First-principles data

crystal  space group  system  expt.  method  remark  result
ordered Rb1.5Na0.5AgAs  #6  -  -  r2SCAN+rVV10  -  electron effective mass 0.33 electron masses
Nb-Ag compound NbAg  #123  -  -  MACE-MPA-0 (machine-learned potential)  -  volume 17.7 Å³ per atom
PdRhF6 (palladium rhodium fluoride)  #148  -  -  DFT-r2SCAN  -  hole mass (in the ab plane) 4.2 m_e; hole mass (along c) 3.5 m_e
NaPr2IrO6 (sodium praseodymium iridium oxide)  #14  (11-3) surface plane, terminated by O over 2 O  -  DFT-r2SCAN  -  outer atoms move out from slab middle (O) -0.16 Å
Cu2CrI6 (copper chromium iodide)  #146  -  -  DFT (LDA)  -  density of states within about 0.2 eV of the Fermi level 0.898 states/eV per atom; spin polarisation near the Fermi level 39.89 %; largest spin moment on one atom 2.848 μB
gamagarite (Ba2FeHO9V2)  -  -  -  r2SCAN+U  -  elastic constant (C11) 129 GPa; elastic constant (C12) 59.4 GPa; elastic constant (C13) 44.1 GPa; elastic constant (C22) 122 GPa; elastic constant (C23) 59.5 GPa; elastic constant (C33) 168 GPa
V14FeRu  P4/mmm  -  -  DFT-r2SCAN  -  mean Bader charge (V) 0.22 e; mean Bader charge (Fe) -1.22 e; mean Bader charge (Ru) -1.83 e
white tin (Sn)  -  uniaxially strained by +3% along [110]  -  GFN1-xTB (tight binding)  -  energy relative to the unstrained cell 4.845 meV/atom; uniaxial stress, positive in tension 2.221 GPa
Bi2MgO5 (bismuth magnesium oxide)  #61  -  -  DFT-r2SCAN  -  electrons per atom (filled shells, Bi 6s) 1.4; band centre from the valence band top (filled shells, Bi 6s) -8.68 eV; electrons per atom (filled shells, Bi 6p) 1.2; band centre from the valence band top (filled shells, Bi 6p) -3.80 eV; electrons per atom (filled shells, O 2p) 5.1; band centre from the valence band top (filled shells, O 2p) -2.36 eV
C15 Al2Lu  -  -  -  BLYP  -  volume 19.9 Å³ per atom
CaZnTi2O6  C2/c  holes  -  HSE06 + spin-orbit coupling  -  Seebeck coefficient at 300 K (doping 1e+18 per cm³) 659 μV/K; Seebeck coefficient at 300 K (doping 1e+19 per cm³) 461 μV/K; Seebeck coefficient at 300 K (doping 1e+20 per cm³) 267 μV/K; Seebeck coefficient at 300 K (doping 1e+21 per cm³) 104 μV/K
CaPtZn2Ge (calcium platinum zinc germanide)  #44  -  -  DFT-r2SCAN  -  colour CIELAB (L*) 80; colour CIELAB (a*) 2; colour CIELAB (b*) 14; colour CIELAB (C*) 14
(331)-oriented ordered Ga0.25Al0.75P surface  #215  -  -  DFT-r2SCAN  may be polar  surface energy 1.28 J/m²
BrHIPr  #164  -  -  DFT-HSE06  4f levels left out  computed band gap 4.04 eV
La3Cu3Sb4 (lanthanum copper antimonide)  #220  chromium-for-copper substitution (Cr_Cu), defect formation energy minimized over growth conditions  -  r2SCAN with HSE06 band edges  -  formation energy with Fermi level in mid gap 0.92 eV
GaSnO2Cl  P21/m  -  -  r2SCAN+rVV10  -  field gradient Vzz (Ga) -4.16 ×10²¹ V/m²; field gradient's asymmetry (Ga) 0.86; quadrupole coupling size (Ga) 17.2 MHz; highest NQR line (Ga) 9.61 MHz; field gradient Vzz (Sn) -18.6 ×10²¹ V/m²; field gradient's asymmetry (Sn) 0.30
Al2BCMn6  #166  -  -  DFT-PBEsol  -  formation energy -0.18 eV per atom
Ce6Mg23Sb  Fm-3m  -  -  DFT-r2SCAN  -  density 3.23 g/cm³
SrAl2Cl8  P2/c  -  -  r2SCAN + spin-orbit coupling  -  r2SCAN gap with the coupling 6.03 eV
scheelite NbO4Y  -  fluorine-for-oxygen substitution (F_O)  -  r2SCAN with HSE06 band edges  -  transition level above valence band (+1/0) 4.12 eV
Br2PtTe  #2  -  -  r2SCAN+rVV10  -  layer electron affinity 5.40 eV; layer thickness between outermost nuclei 6.85 Å; layer spacing in the crystal 7.80 Å; shortest contact between layers 3.57 Å
Sr2CaSnTe4 (strontium calcium tin telluride)  #10  (111) surface plane, terminated by Sr2CaSnTe4 over Sr2CaSnTe4, from the bulk band edges  -  r2SCAN+rVV10  -  surface ionization energy 4.46 eV
YAgS2 (yttrium silver sulfide)  #10  -  -  DFT-PBEsol  -  hole mass (harmonic mean over directions) 0.413 m_e; shear modulus (Hill average) 22.99 GPa; Young's modulus (Hill average) 61.39 GPa; Poisson's ratio (Hill average) 0.335; longitudinal speed of sound in a polycrystal 4.367 km/s
Cs-Hg-Sn compound Cs2HgSn  #63  (100) surface plane  -  DFT-r2SCAN  -  surface ionization energy 1.52 eV
Sr4SnN4  P-1  -  -  DFT-r2SCAN  -  elastic constant (C44) 31.2 GPa; elastic constant (C55) 35.5 GPa; elastic constant (C66) 44.7 GPa; elastic constant (C14) -4.8 GPa; elastic constant (C15) 7.0 GPa; elastic constant (C16) -5.8 GPa
BaAl2Ti2O8 (barium aluminum titanium oxide)  #147  -  -  DFT-r2SCAN  doubtful  electron effective mass 5.76 electron masses
Ba6Ag2O  P21/c  -  -  DFT-r2SCAN  -  nearest neighbours (Ba–O) 2.69 Å; nearest neighbours (Ba–Ag) 3.38 Å
Sc4Ga2O (scandium gallium oxide)  #11  -  -  DFT-r2SCAN  -  unscreened plasma energy of free electrons 1.59 eV; least unscreened plasma energy over polarisations 0.98 eV; lowest plasmon 13.75 eV; plasmonic quality −ε1/ε2 at 633 nm 0.24; sunlight absorbed by an opaque piece 47 %; daylight through a 10 nm film 34 %
Co2O (cobalt oxide)  #58  fixed Co2N cell  -  DFT-HSE06  -  magnetic moment 1.35 μB per atom
SScTe  #63  -  -  r2SCAN+rVV10  -  bulk modulus 53 GPa
AgAl2AsSe2  I-4m2  -  -  PET-OMAD-S (machine-learned potential)  -  lowest optical phonon at the zone centre (negative if imaginary) 48.42 cm⁻¹
AlNaO6Si2 jadeite  -  -  bulk modulus 125 GPa (jadeite, isothermal, K' fixed at 5.0, P-V-T X-ray diffraction)  DFT-r2SCAN  -  gap slope with pressure 64.1 meV/GPa; computed gap slope with log volume -8.78 eV; computed least direct gap slope with log volume -8.78 eV; hydrostatic bulk modulus 137 GPa